Computed values

At the perturbation theory (r²SCAN) level, tetragonal ordered Mg<sub>0.25</sub>Hg<sub>0.25</sub>Cd<sub>0.5</sub>S (I-42m) shows an ε<sub>∞</sub> used in AMSET of 5.5. According to perturbation theory (r²SCAN), wurtsalt ZrZnN<sub>2</sub> (P3m1) has an ε<sub>∞</sub> used in AMSET of 7.9.